First-principles data

hexagonal Ba$_{2}$Sr$_{3}$Ga$_{5}$Sn in P-6m2
functional: r2SCAN
Fermi-level DOS including spin-orbit effects: 0.20 per eV per atom

BaAgCuSe2 in Cmme
functional: PBEsol
remark: doubtful
electron effective mass m*: 0.44 mₑ